Calculated properties

compound, space group, system, theory, result
Ba3Fe3NbSi2O14, P321, -, r²SCAN+U, valence band edge splitting ΔEv between spin channels 0.24 eV; CBM offset between the two spin channels 0.11 eV
Cd3 S2 Te1, #156, "(11-20)-oriented surface, 6.4 Å thick", GGA-PBEsol, surface IP 5.6 eV
Pd4 Sn4 Sr3, #71, -, r²SCAN, bare conduction-electron plasma energy Ep 3.86 eV; lowest bare plasma energy over all polarisations 2.41 eV; lowest plasmon excitation energy 11.44 eV; localized surface plasmon resonance quality factor −ε1/ε2 at 633 nm 0.71; solar energy absorption of an opaque layer 41 %
Mg5PdAg4, P4/mmm, -, r²SCAN, interband contribution to ε2 at 0.5 eV 61; interband contribution to ε2 at 0.75 eV 29; interband contribution to ε2 at 1 eV 10; interband contribution to ε2 at 1.25 eV 5.9; interband contribution to ε2 at 1.5 eV 6.0; interband contribution to ε2 at 2 eV 10
La3CdAlS7, P63, at 300 K, r²SCAN, cubic-to-harmonic force ratio in percent at classical thermal displacements 18; percentage contribution of four-phonon processes to the scattering of heat-carrying phonons 6; percentage contribution of tunneling to thermal conductivity 15
Au6 Ti2 Zn1, #12, -, r²SCAN, free-carrier plasma frequency 3.18 eV; root-mean-square Fermi velocity 3.96 ×10⁵ m/s; ρ0 × λ 22.2 ×10⁻¹⁶ Ω m²; plasma frequency along the direction where it is lowest 2.75 eV; Drude plasma energy (maximum over directions) 3.87 eV; resistivity–mean free path product along the best axis 16.6 ×10⁻¹⁶ Ω m²
B1 N4 Zr5, #87, -, r²SCAN, crystal density 6.93 g/cm3; energy above the convex hull of competing phases 20 meV/atom; cohesive energy 7.10 eV atom⁻¹; DOS at the Fermi level 0.26 per eV per atom
O3 Pb1 Pd1, #148, -, HSE06+D3, calculated band gap 2.3 eV
Ag2 Na2 Se4 Th1, #12, -, r²SCAN+rVV10, ΔEf -1.2 eV atom⁻¹
Be1 Cu2 S4 Si1, #121, electron transport, r²SCAN+SOC, thermopower at room temperature for a doping level of 1e+18 cm⁻³ -511 uV/K; thermopower at room temperature for a doping level of 1e+19 cm⁻³ -318 uV/K; thermopower at room temperature for a doping level of 1e+20 cm⁻³ -154 uV/K; thermopower at room temperature for a doping level of 1e+21 cm⁻³ -83 uV/K
Ag1 S3 Sb1 Sr1, #11, -, r²SCAN, electron density-of-states effective mass 0.74 m_e; Nc at room temperature 1.6e+19 cm^-3; energy separation to the next conduction band 0.69 eV; mh 1.6 m_e; density-of-states mass md* for holes 3.6 m_e; effective density of states at the valence band edge at room temperature 1.7e+20 cm^-3
Au1 Mg1 Zn1, #107, -, r²SCAN, Fermi-level DOS including spin-orbit effects 0.26 per eV per atom